{"compound": "strontium calcium copper oxide (Sr3CaCu2O6)", "space_group": "Cm, monoclinic", "method": "r2SCAN meta-GGA", "b-axis hole mass mh,b [mₑ]": 0.28, "hole effective mass at 3° from the a axis [mₑ]": 24}
{"compound": "CaGaSiH", "space_group": "P3m1, trigonal", "method": "r2SCAN meta-GGA", "in-plane (ab) hole effective mass [mₑ]": 0.41, "c-axis hole mass mh,c [mₑ]": 0.44}
{"compound": "IrWSe4", "space_group": "Cm", "method": "r²SCAN+rVV10", "b-axis hole mass mh,b [mₑ]": 0.61, "hole eff. mass (16° from c) [mₑ]": 2.3, "mh at 16° to the (100) plane normal [mₑ]": 5.2}
{"compound": "rubidium nickel titanium sulfide (Rb2NiTiS4)", "space_group": "P-1, triclinic", "method": "r²SCAN+rVV10", "mh at 12° to the (100) plane normal [mₑ]": 13, "hole mass mh at 4° off the b-axis [mₑ]": 23}
{"compound": "cesium niobium fluoride (Cs2NbF7)", "space_group": "C2/c, monoclinic", "method": "r2SCAN meta-GGA", "c-axis hole mass mh,c [mₑ]": 15, "b-axis hole mass mh,b [mₑ]": 31}
{"compound": "Tl2TcCl2F4", "space_group": "C2/m, monoclinic", "method": "r2SCAN meta-GGA", "b-axis hole mass mh,b [mₑ]": 14}
{"compound": "potassium copper protactinium sulfide (K2Cu2PaS4)", "space_group": "C2/m, monoclinic", "method": "r2SCAN meta-GGA", "b-axis hole mass mh,b [mₑ]": 0.26, "hole eff. mass (15° from c) [mₑ]": 3.5, "mh at 15° to the (100) plane normal [mₑ]": 10}
{"compound": "magnesium scandium niobium nitride (Mg2ScNbN4)", "space_group": "P2/m, monoclinic", "method": "r2SCAN meta-GGA", "b-axis hole mass mh,b [mₑ]": 0.42, "hole eff. mass (4° from c) [mₑ]": 0.53, "mh at 4° to the (100) plane normal [mₑ]": 1.9}